Computed values

compound & space group & theory & quasiparticle weight at the valence band maximum & quasiparticle weight at the conduction band minimum \\
\hline
InHg$_2$CuS$_4$ & Pmn2$_1$, no. 31 & GW (G0W0@HSE06) & 0.72 & 0.77 \\
Ag$_2$GeTeS$_2$ & Imm2, no. 44 & GW (G0W0@r2SCAN) & 0.74 & 0.77 \\